## AlGa3InP4Sb (space group Pm)
MACE-MPA-0+D3(BJ) (machine-learned potential) results
volume of the unit cell (20 atoms): 455.3 Å³

## Cd3S2Se (space group Imm2)
Stillinger-Weber (force field) results
volume of the conventional unit cell: 309.0 Å³
number of atoms in the cell: 12

## Co4Mn2Sc3Sb5 (space group P-4)
DFT-r2SCAN results
unit cell volume (Z = 2): 536.8 Å³

## Pt5Mn4 (space group I4/mmm)
PET-OMat-S (machine-learned potential) results
unit cell volume: 271.8 Å³
number of formula units Z: 2

## KLiMg3O4 (space group Cm)
DFT-HSE06 results
volume of the unit cell: 222.0 Å³
number of formula units Z: 2
volume per atom: 12.33 Å³

## hexagonal tungsten trioxide (space group P6/mmm)
r2SCAN+U results
volume of the unit cell (12 atoms): 179.3 Å³
volume per atom: 14.94 Å³

## Ca2RuSi2 (space group C2/m)
PET-OMAD-S (machine-learned potential) results
cell volume (Z = 4): 401.7 Å³

## aluminum chloride (space group C2/m)
r2SCAN+rVV10 results
volume of the conventional unit cell (Z = 4): 352.8 Å³
volume per atom: 22.05 Å³